Simulation summary

Q: What does hybrid DFT (HSE06) give for RbH₄VO₂F₄ (C2/c)?
A: The calculated electronic gap between occupied and empty levels is 3.735 eV and the maximum site-projected spin moment is 1.637 μB.

Q: What does DFT (r2SCAN) give for Ce₅AgSn₃ (P6₃/mcm)?
A: The principal component of the electric field gradient at the silver site is -1.68 ×10²¹ V/m² and the η of the EFG at Ag is 0.00.

Task: estimate the DFT (r2SCAN) result for Fe₅Sb₄ (Imm2).
Answer: N(E_F) with SOC 0.40 per eV per atom

Q: What does derived from AMSET without the carriers' screening of phonons (r²SCAN's bands fitted to HSE06's, with spin-orbit coupling), and from the phonons' Boltzmann equation (r²SCAN+rVV10) give for Zn4SeS3 (R3m)?
A: The ZT_max (n-type, T = 900 K, κ_ph scaled from 300 K) is 0.079.